* ordered Sr0.5Ca0.5PdP (space group P-3m1): r2SCAN volume of the unit cell 125.7 Å³, number of atoms in the cell 6
* Sr2Rh5B4 (space group Fmmm): r2SCAN unit cell volume (44 atoms) 627.4 Å³, volume per atom 14.26 Å³
* Ca2MgH4P2O10 (space group P-1): PBEsol cell volume 184.0 Å³, number of atoms in the cell 19
* Cu2CdHfO4 (space group I4mm): PBEsol volume of the conventional unit cell (16 atoms) 190.0 Å³
* HgIn4Sb4S (space group R3m): CHGNet 0.3.0 (machine-learned potential) unit cell volume (hexagonal axes) 1033 Å³, number of atoms in the cell 30
* simple cubic Ge (space group Pm-3m): PBEsol conventional cell volume 18.96 Å³, number of atoms in the cell 1
* ZrRhNiIn (space group F-43m): r²SCAN-L cell volume 265.0 Å³, number of atoms in the cell 16
* Ti4O5 (space group I4/m): HSE12s cell volume V 176.6 Å³, number of atoms in the cell 18
* SrMgSnSe4 (space group Fdd2): PBE volume of the unit cell 6680 Å³, number of formula units Z 32
* Ca2MgNP (space group P4/mmm): HSE06 volume of the unit cell 93.16 Å³, number of atoms in the cell 5
* defect chalcopyrite HgGa2S4: LDA volume of the conventional unit cell 299.3 Å³, number of atoms in the cell 14
* α-NaFeO2: HSE06 unit-cell volume (hexagonal axes) 127.1 Å³, number of formula units Z 3
* BaSrPtGe (space group R3m): r2SCAN unit cell volume (hexagonal axes, Z = 3) 437.4 Å³
* RhBiSe (space group P213): GAM unit cell volume (Z = 4) 276.0 Å³
* KFeHf2O6 (space group Amm2): SevenNet-0 (machine-learned potential) volume of the unit cell (Z = 2) 281.8 Å³
* La3Rh4Ge4 (space group Immm): r2SCAN volume of the unit cell 451.0 Å³, number of atoms in the cell 22, volume per atom 20.50 Å³
* CuCrF6 (space group P-1): HSE06 conventional cell volume 102.9 Å³, number of atoms in the cell 8
* Ba3ZnGe2 (space group Pnma): r²SCAN+rVV10 volume of the conventional unit cell (24 atoms) 800.4 Å³, volume per atom 33.35 Å³
* ScGeS3 (space group P-31m): r²SCAN+rVV10 cell volume (Z = 2) 219.9 Å³
* spinel ZnFe2O4: r2SCAN unit cell volume 597.5 Å³, number of atoms in the cell 56, volume per atom 10.67 Å³
* BaSrTiF6 (space group Aea2): r²SCAN+U volume of the unit cell (Z = 4) 605.9 Å³
* MgCoGa2 (space group P21/c): SevenNet-l3i5 (machine-learned potential) volume of the conventional unit cell 245.9 Å³, number of atoms in the cell 16, volume per atom 15.37 Å³
* Si3GeSn2 (space group P3m1): SevenNet-l3i5 (machine-learned potential) cell volume V 152.5 Å³, number of atoms in the cell 6, volume per atom 25.41 Å³
* CaMn3O(PO4)3 (space group P21/m): r²SCAN+U unit-cell volume 464.8 Å³, number of formula units Z 2